With GGA-PBEsol, we obtain for BaEu2Cu6Al3 in C2/m, monoclinic ((010) biaxial strain, ε∥ = +3.6%, ε⊥ = 0) a net spin moment of 1.18 μ_B/atom.